| formula | symmetry | system | functional | result |
|---|---|---|---|---|
| ZrPdPt7 | Fmm2 | - | r2SCAN | energy of formation -0.54 eV per atom |
| MgSe2 | R-3m | +1.2% biaxial strain in the (0001) plane | r2SCAN | energy relative to the unstrained cell 2.097 meV/atom; mean in-plane stress, positive in tension 1.104 GPa |
| KLiCrO<sub>4</sub> | Pna2<sub>1</sub>, #33 | - | r2SCAN | elastic constant (C44) 22.9 GPa; elastic constant (C55) 18.2 GPa; elastic constant (C66) 14.2 GPa |
| ScInGaN<sub>3</sub> | P3m1, #156 | at 6 GPa | GW (G₀W₀@HSE06) | calculated smallest direct gap 3.225 eV |
| Ca3ZrSi2O9 | P21/c | Co on Zr's site | r²SCAN with HSE06 band edges | transition level above valence band (+3/+1) 0.32 eV; transition level below conduction band (+3/+1) 6.01 eV; transition level above valence band (+1/0) 1.40 eV; transition level below conduction band (+1/0) 4.94 eV; transition level above valence band (0/-1) 1.96 eV; transition level below conduction band (0/-1) 4.38 eV |
| W<sub>2</sub>PdPt<sub>3</sub> | Pmm2, #25 | - | r2SCAN | plasma frequency 5.57 eV; rms Fermi velocity 5.67 ×10⁵ m/s; resistivity times mean free path 9.71 ×10⁻¹⁶ Ω m²; lowest plasma frequency 3.51 eV; highest plasma frequency 7.47 eV; resistivity times mean free path along best axis 5.70 ×10⁻¹⁶ Ω m² |
| Sr<sub>2</sub>AgZn<sub>3</sub>Ge<sub>4</sub> | P-4m2, #115 | - | r2SCAN | field gradient Vzz (Sr) 1.62 ×10²¹ V/m²; field gradient's asymmetry (Sr) 0.67; quadrupole coupling size (Sr) 11.9 MHz; highest NQR line (Sr) 1.91 MHz; field gradient Vzz (Ag) -2.42 ×10²¹ V/m²; field gradient's asymmetry (Ag) 0.00 |
| Cu<sub>3</sub>Al<sub>20</sub>Sb<sub>21</sub> | P3, #143 | - | HSEsol | energy of formation -0.20 eV per atom |
| TlNpNbO6 | P-31c | - | r²SCAN shifted to the HSE06 gap | refractive index at long wavelengths 2.14; electronic permittivity 4.60; refractive index at 589 nm 2.24; birefringence at long wavelengths 0.210; birefringence at 589 nm 0.241; Abbe number 15 |
| C11H15ClN4 | P21 | - | r²SCAN+rVV10 | hole mass (along b) 11 m_e; hole mass (along a) 13 m_e |
| CuAuGa<sub>2</sub>Te<sub>4</sub> | I-4, #82 | - | r²SCAN+rVV10 | bulk modulus 57 GPa |
| KScSeS | R3m, #160 | at T = 600 K | r2SCAN | median free path (heat carriers) 7.0 nm; median speed (heat carriers) 2.5 km/s; median lifetime (heat carriers) 2.8 ps |
| KAu<sub>3</sub>Te<sub>2</sub> | P-3m1, #164 | - | r²SCAN+rVV10 shifted to the HSE06 gap | refractive index at 589 nm (across c) 3.74; refractive index at 589 nm (along c) 3.29 |
| La<sub>2</sub>MnNi<sub>3</sub>As<sub>4</sub> | P-4m2, #115 | - | r2SCAN | states at the Fermi level 0.38 per eV per atom |
| InSiAs | Imm2, #44 | Ni at an interstitial site (Ni<sub>i</sub>) | the study of a defect (r²SCAN+rVV10, against HSE06's band edges) | defect's formation energy in mid-gap, under the growth that favours it 1.94 eV; interstitial's formation energy in mid-gap, from its element 0.85 eV |
| Rb<sub>8</sub>Fe<sub>2</sub>O<sub>7</sub> | P2<sub>1</sub>/c, #14 | - | r²SCAN+U and HSE06 | strongest infrared line 526 cm-1; strongest infrared line's intensity 1421 km/mol; total infrared intensity 6789 km/mol; highest polar longitudinal frequency 643 cm-1 |